Computed values

| compound | space group | method | remark | result |
|---|---|---|---|---|
| HfWV2O8 | P2 | rVV10 | another spin order may be lower | total magnetic moment 3.95 μB/formula unit |
| LaRuSi | P4/nmm, No. 129 | r²SCAN+rVV10 | - | total magnetic moment per formula unit 0.00 μB |
| Nb₃Co₄B₇ | Cmcm, No. 63 | r2SCAN | - | magnetic moment per formula unit 1.31 μB |
| D022 VNi₃ | - | PBE | - | total magnetic moment per formula unit 0.00 μB |
| Zr2RuO6 | Pc | r2SCAN | - | net moment per formula unit 0.13 μB |
| CoNiAl | I4mm, No. 107 | PBE | another spin order may be lower | net magnetic moment 0.85 μB per formula unit |
| Mg₃Cu₂Sn₃ | Imm2, No. 44 | r2SCAN | - | magnetic moment per formula unit 0.00 μB |
| Zr₁₄CoNi₂Cu₁₇ | P1, No. 1 | r2SCAN | the magnetic order is undecided | total magnetic moment 0.07 μB per formula unit |
| CaSn₂F₆ | Pnnm, No. 58 | r2SCAN | - | net moment per formula unit 0.00 μB |
| Y2MnNi3Ga4 | P-4m2 | r2SCAN | - | magnetic moment 0.00 μB/formula unit |
| CsCl-type TiFe | - | r²SCAN+D3 | - | total magnetization 0.00 μB per formula unit |
| Fe3Ni12Ru | P4/mmm | r2SCAN | - | magnetic moment 20.36 μB/formula unit |